a (210)-oriented PtBaGe surface (space group P213) was studied in r²SCAN (remark: on (210), C next to Ba, H to Ba and Ge), where its dissociative adsorption barrier of gas-phase CH4 (r2SCAN) equals 1.1 eV, its r2SCAN CH4* dissociation barrier equals 1.26 eV, its transition-state energy E_TS for dissociative adsorption of CH4 (r²SCAN) equals 1.10 eV and its adsorption energy ΔE_ads of CH4 dissociated into neighboring fragments, calculated with r2SCAN equals 0.73 eV.
Within r²SCAN, the (001) surface of Ta3B2 (space group P4/mbm) (remark: on the TaB2 side of (001), C next to Ta, H to B and Ta) is found to have a dissociative adsorption barrier of gas-phase CH4 (r2SCAN) of 0.30 eV, a r2SCAN CH4* dissociation barrier of 0.63 eV, a transition-state energy E_TS for dissociative adsorption of CH4 (r²SCAN) of 0.30 eV and an adsorption energy ΔE_ads of CH4 dissociated into neighboring fragments, calculated with r2SCAN of -0.70 eV.